Computed values

crystal; symmetry; theory; result
NpZrC2; R-3m; r2SCAN; "cell volume (hexagonal axes) 172.4 Å³; number of formula units Z 3"
Ba3Cu2Ho2O10Pt; C2/m, #12; r²SCAN+U; "volume of the unit cell 513.4 Å³; number of formula units Z 2"
GeLi2Se4Th; P2/m, #10; r2SCAN; "cell volume V 189.7 Å³; number of formula units Z 1"
InGaP2; Cm; PET-OMAD-S (machine-learned potential); "cell volume 542.9 Å³; number of formula units Z 6"